Computed values

Calculations on Ba₂RhGa [R3m, #160] with r2SCAN+rVV10 yield a colour CIELAB (L*) of 76, a colour CIELAB (a*) of -8, a colour CIELAB (b*) of 6 and a colour CIELAB (C*) of 10.
Calculations on the Fm-3m Cu(110)/F-43m InP(110) interface with r2SCAN+rVV10 yield a shortest distance across of 2.22 Å and an interface dipole of -0.16 eV.
With r2SCAN meta-GGA, we obtain for FeP [I4₁md, #109] a magnetic moment of 0.73 μB/atom.
With r2SCAN+rVV10, we obtain for Ba6Rh2P [C2/m] a volume of 36.1 Å³/atom.
With r2SCAN+rVV10, at 300 K with vibrations, we obtain for Au₂SiS₃ [P2₁/c, #14] a volume at 300 K with vibrations by r2SCAN of 24.39 Å³ per atom.
Calculations on CsNa₂Fe₃(P₂O₇)₂Cl [C2/c, #15] with r2SCAN+U yield a largest spin moment within a sphere of 3.46 μB and a best other order less best altermagnet of -6.0 meV per magnetic atom.
Calculations on a vacant copper site (Va(Cu)) in AgCuCdSiS₄ [I-4, #82] (growth conditions giving the lowest defect formation energy) with r2SCAN with HSE06 band edges yield a formation energy with Fermi level at valence band top (charge 0) of 1.01 eV and a formation energy with Fermi level at valence band top (charge -1) of 1.16 eV.
With HSE06 hybrid DFT, we obtain for CaMgAu₂ [P4/mmm, #123] ([100]–[001] shear strain: +1.2%) a calculated band gap of 0.00 eV.
With r2SCAN meta-GGA, we obtain for Y₂CoAl₃ [R-3m, #166] a unscreened plasma energy of free electrons of 3.15 eV, a lowest plasmon of 14.67 eV, a plasmonic quality −ε1/ε2 at 633 nm of 0.15, a sunlight absorbed by an opaque piece of 42 %, a daylight through a 10 nm film of 26 % and a mean interband ε2 from 800 to 2500 nm of 40.
Calculations on Ti₃SnN [Cmcm, #63] with r2SCAN+SOC yield a calculated band gap of 0.00 eV.
Calculations on BiNiO₃ [R-3, #148] with r2SCAN+U yield an electrons per atom (filled shells, Bi 6s) of 1.5, a band centre from the Fermi level (filled shells, Bi 6s) of -9.16 eV, an electrons per atom (filled shells, Bi 6p) of 1.2, a band centre from the Fermi level (filled shells, Bi 6p) of -4.91 eV, an electrons per atom (filled shells, Ni 3d) of 8.2 and a band centre from the Fermi level (filled shells, Ni 3d) of -3.44 eV.
Calculations on Ti₃O [R-3c, #167] with r2SCAN meta-GGA yield a lowest optical phonon at the zone centre (negative if imaginary) of 160.9 cm⁻¹.